Calculated properties

At the rev-vdW-DF2 level, Cd3SO6 in No. 11 shows a unit cell volume of 264.1 Å³, a number of atoms in the cell of 20 and a volume per atom of 13.20 Å³.